Computed values

crystal	symmetry	theory	result
lithium iodide	P6₃mc	DFT-r2SCAN	unit-cell volume (4 atoms) 130.8 Å³
TbNi4Cd	F-43m	DFT-r2SCAN	cell volume 338.2 Å³; number of atoms in the cell 24
intermetallic Ti₂CoCu	P4/mmm	PET-OMat-S (machine-learned potential)	cell volume (4 atoms) 55.27 Å³; volume per atom 13.82 Å³
lithium cadmium oxide Li₃CdO	R3m	DFT-r2SCAN	conventional cell volume (hexagonal axes) 204.0 Å³; number of atoms in the cell 15
B2 AgCd	-	DFT-PBEsol	unit-cell volume 36.16 Å³; number of formula units Z 1; volume per atom 18.08 Å³
SrLa2ZnO5	I4/mcm	DFT-r2SCAN	unit cell volume (Z = 4) 533.5 Å³
molybdenum iron carbide Mo₄Fe₂C	Fd-3m	DFT-r2SCAN	unit cell volume (112 atoms) 1459 Å³
indium gallium oxide InGaO₃	R32	DFT-PBE	cell volume (hexagonal axes) 349.4 Å³; number of formula units Z 6